PBEsol predicts that the point defect Ge_{Al} (site 2 of 3) in InGaAl3N5 [#8] (1-in-9 replacement) has a substitutional energy of 3.6 eV.

HSE06 predicts that the point defect Cl_{O} (next to 2 Cu) in Sr2CuO3 [#71] (1-in-15 replacement) (remark: doubtful: the cells may be in different spin or electronic states, so their differences needn't come from the stated change) has a substitutional energy of 1.9 eV.